DFT results

Au2InMg2 [P4/mbm, no. 127]
functional: r²SCAN
hull distance: 30 meV atom⁻¹
cohesive energy: 3.03 eV/atom
density of states at the Fermi energy: 0.27 per eV per atom
bare Sommerfeld coefficient: 3.15 mJ/(mol K²)
crystallographic density Dx: 9.50 g/cm³
formation energy with SOC: -0.502 eV/atom

Co3FeSc4 [Fmmm, no. 69]
functional: PBEsol+DMFT
electronic specific-heat coefficient γ: 12.656 mJ/(mol K²)

Ba5N3Rh3 [P-62m, no. 189]
functional: r²SCAN
hull distance: 5 meV atom⁻¹
cohesive energy: 4.27 eV/atom
density of states at the Fermi energy: 0.47 per eV per atom
bare Sommerfeld coefficient: 12.3 mJ/(mol K²)
crystallographic density Dx: 6.50 g/cm³

Ba2GaGe [P21/m, no. 11]
functional: r²SCAN
hull distance: 32 meV atom⁻¹
cohesive energy: 3.31 eV/atom
density of states at the Fermi energy: 0.08 per eV per atom
bare Sommerfeld coefficient: 0.76 mJ/(mol K²)
crystallographic density Dx: 5.04 g/cm³